Simulation summary

Na3LiBr4 (space group Pm-3m)
functional: PET-OMAD-S (machine-learned potential)
remark: doubtful: the cell and its end members may not have kept one structure
energy of mixing from NaBr and LiBr in the Fm-3m structure: 21.51 meV/atom